Simulation summary

1. Pt₃Co₂Rh₂Ir (Fmmm, orthorhombic), using the IrRh₂Co₂Ni₃ cell parameters: PBEsol+DMFT long-time d-shell moment in the paramagnet (maximum over sites) 0.680 Bohr magnetons, max. d-shell μ_inst 1.589 Bohr magnetons, quasiparticle mass enhancement 1.519
2. CaY3Ru2 (P4/mmm): r²SCAN magnitude of the Ru quadrupole coupling constant 29.6 MHz, highest ν_NQR(Ru) 8.87 MHz
3. FeLiO₃ (P1, triclinic), Mn on the Fe site (site 2 of 2), sublattice concentration 1/6: vdW-DF-cx (remark: not the ground state; doubtful: it includes the strain energy of another functional's geometry) ΔE_sub -1.1 eV
4. L12 Pt₃Cr (Pm-3m, cubic), In on the Cr site, sublattice concentration 1/8: r²SCAN ΔE_sub -0.3 eV
5. CaH₂P₂O₇ (calcium acid pyrophosphate) (C2/c, monoclinic), Na on the Ca site, at the defect's most favorable μ limit: r²SCAN with HSE06 band edges (remark: further charges may be stable) defect formation energy at mid-gap -0.49 eV
6. C₁₆H₂₀CuN₄O₆ (P-1, triclinic): HSE06 highest Cu on-site moment magnitude within atom-centered spheres 0.72 Bohr magnetons
7. MnLaSbO₆ (P312, trigonal), at 600 kelvin: r²SCAN+U lattice thermal conductivity κL in the a direction 4.6 W/(m·K), lattice contribution to the b-axis thermal conductivity 4.6 W/(m·K), κL,c 3.5 W/(m·K)
8. Mg₁₀Si₃O₁₈H₄ (Pnn2, orthorhombic): HSE06+D3 formation energy -2.7 eV/atom [expt.: Mg10Si3O18H4 (superhydrous B, Pnnm): formation enthalpy = -9328 kJ/mol (298 K, drop-solution calorimetry)]